Q: What does DFT-r2SCAN give for Bi2 Br1 O4 Pr1 (space group P4/mmm, #123) (temp. 300 K)?
A: The median speed (heat carriers along the worst direction) is 1.5 km/s and the median lifetime (heat carriers along the worst direction) is 45 ps.

Q: What does DFT-r2SCAN give for PbZrS3 (space group Pnma) (at 300 K)?
A: The median speed (heat carriers along the worst direction) is 1.2 km/s and the median lifetime (heat carriers along the worst direction) is 32 ps.

Task: estimate the r2SCAN+U result for Co1 Ge1 Na2 O4 (space group Pmn2_1, #31) (temp. 600 K).
Answer: median speed (heat carriers along the best direction) 2.6 km/s and median lifetime (heat carriers along the best direction) 5.4 ps

Task: estimate the r2SCAN+rVV10 result for S1 Se1 W1 (space group P-3m1, #164) (temp. 300 K).
Answer: median speed (heat carriers along the best direction) 2.4 km/s and median lifetime (heat carriers along the best direction) 52 ps

Q: What does r2SCAN+rVV10 give for InAlS3 (space group Cmc21) (at 600 K)?
A: The median speed (heat carriers along the best direction) is 2.2 km/s and the median lifetime (heat carriers along the best direction) is 9.8 ps.

Q: What does DFT-r2SCAN give for NaAl(CO3)(OH)2 (space group Imma) (at 300 K)?
A: The median speed (heat carriers along the worst direction) is 2.6 km/s and the median lifetime (heat carriers along the worst direction) is 5.5 ps.

Q: What does r2SCAN+rVV10 give for As1 O2 (space group P-1, #2) (temp. 600 K)?
A: The median speed (heat carriers along the best direction) is 2.1 km/s and the median lifetime (heat carriers along the best direction) is 5.5 ps.

Task: estimate the DFT-r2SCAN result for SrPt(BO3)2 (space group R-3) (at 300 K).
Answer: median speed (heat carriers along the best direction) 2.5 km/s and median lifetime (heat carriers along the best direction) 15 ps

Q: What does DFT-r2SCAN give for B5 Cu1 O10 Tm1 (space group Ibam, #72) (temp. 300 K)?
A: The median speed (heat carriers along the worst direction) is 2.3 km/s and the median lifetime (heat carriers along the worst direction) is 7.1 ps.

Task: estimate the DFT-r2SCAN result for layered Li2Ti3O7 (temp. 300 K).
Answer: median speed (heat carriers along the best direction) 3.2 km/s and median lifetime (heat carriers along the best direction) 3.7 ps

Q: What does DFT-r2SCAN give for La2 O5 S2 Zr2 (space group I4/mmm, #139) (temp. 300 K)?
A: The median speed (heat carriers along the worst direction) is 2.3 km/s and the median lifetime (heat carriers along the worst direction) is 44 ps.

Task: estimate the r2SCAN+rVV10 result for Mn2 S6 Te1 (space group C2/m, #12) (temp. 600 K).
Answer: median speed (heat carriers along the worst direction) 1.7 km/s and median lifetime (heat carriers along the worst direction) 21 ps

Task: estimate the r2SCAN+rVV10 result for Ge1 O6 Pd2 (space group C2/m, #12) (temp. 600 K).
Answer: median speed (heat carriers along the worst direction) 1.5 km/s and median lifetime (heat carriers along the worst direction) 19 ps

Q: What does r2SCAN+rVV10 give for BTe (space group R-3m) (at 300 K)?
A: The median speed (heat carriers along the best direction) is 2.1 km/s and the median lifetime (heat carriers along the best direction) is 50 ps.

Q: What does DFT-r2SCAN give for the indium sulfide InS (space group Pnnm, #58) (temp. 300 K)?
A: The median speed (heat carriers along the best direction) is 1.5 km/s and the median lifetime (heat carriers along the best direction) is 33 ps.

Q: What does r2SCAN+U give for the calcium nickel platinum oxide CaNiPt3O8 (space group R-3m, #166) (temp. 300 K)?
A: The median speed (heat carriers along the worst direction) is 1.4 km/s and the median lifetime (heat carriers along the worst direction) is 44 ps.